First-principles data

According to HSE06, Al-site Bi in glassy O62.5Al25Hf12.5 (remark: this method failed its lab check; a learned potential made the glass) has a standard deviation over sites of the transition level above valence band (+2/+1) of 0.29 eV, a standard deviation over sites of the transition level above valence band (+1/0) of 0.36 eV, a standard deviation over sites of the transition level above valence band (0/-1) of 0.50 eV and a standard deviation over sites of the transition level above valence band (+2/0) of 0.32 eV. According to HSE06, a Naᵢ center in a-Hf₃₃.₃₃O₆₆.₆₇ (remark: this method failed its lab check; a learned potential made the glass; the carrier often lies away from the defect) has a standard deviation over sites of the transition level above valence band (+1/0) of 0.21 eV. At the HSE06 level, a Se_O center in a-In₄₀O₆₀ (remark: this method failed its lab check; a learned potential made the glass) shows a standard deviation over sites of the transition level above valence band (+1/0) of 0.23 eV and a standard deviation over sites of the transition level above valence band (+2/0) of 0.15 eV. According to HSE06, an Al_Si center in a-Si₃₆.₃₆N₁₈.₁₈O₄₅.₄₅ (remark: this method failed its lab check in oxides; a learned potential made the glass; HSE06 spreads holes too much in silica) has a standard deviation over sites of the transition level above valence band (0/-1) of 0.18 eV. According to HSE06, a Sc_Al center in a-Al₄₀O₆₀ (remark: this method failed its lab check; a learned potential made the glass; often metastable) has a standard deviation over sites of the transition level above valence band (0/-1) of 0.27 eV. At the HSE06 level, a Ge_Ga center in a-Ga₄₀O₆₀ (remark: this method failed its lab check; a learned potential made the glass) shows a standard deviation over sites of the transition level above valence band (0/-1) of 0.35 eV and a standard deviation over sites of the transition level above valence band (+1/-1) of 0.27 eV. According to HSE06, interstitial Co in amorphous AlN (remark: this method failed its lab check in oxides; a learned potential made the glass; often metastable) has a standard deviation over sites of the transition level above valence band (+3/+2) of 0.26 eV. At the HSE06 level, a Ce_Si center in a-Hf₁₆.₆₇Si₁₆.₆₇O₆₆.₆₇ (remark: this method failed its lab check; a learned potential made the glass; the carrier often lies away from the defect) shows a standard deviation over sites of the transition level above valence band (+1/0) of 0.16 eV. At the HSE06 level, a Fᵢ center in a-Al₂₅Si₁₂.₅O₆₂.₅ (remark: this method failed its lab check; a learned potential made the glass; HSE06 spreads holes too much in silica; the carrier often lies away from the defect) shows a standard deviation over sites of the transition level above valence band (0/-1) of 0.16 eV. At the HSE06 level, a Li_Zr center in a-Zr₃₃.₃₃O₆₆.₆₇ (remark: this method failed its lab check; a learned potential made the glass) shows a standard deviation over sites of the transition level above valence band (-1/-2) of 0.29 eV, a standard deviation over sites of the transition level above valence band (-2/-3) of 0.14 eV and a standard deviation over sites of the transition level above valence band (-1/-3) of 0.14 eV. At the HSE06 level, a Mg_La center in a-La₁₈.₁₈Hf₁₈.₁₈O₆₃.₆₄ (remark: this method failed its lab check; a learned potential made the glass) shows a standard deviation over sites of the transition level above valence band (0/-1) of 0.26 eV.